| compound | space group | method | result |
|---|---|---|---|
| Ni₄GeSi₃ | #6 | DFT-PBEsol | unit cell volume 97.03 Å³; number of formula units Z 1 |
| Cd₂Mg₂Ca | #127 | DFT-PBE | unit cell volume (Z = 2) 251.1 Å³ |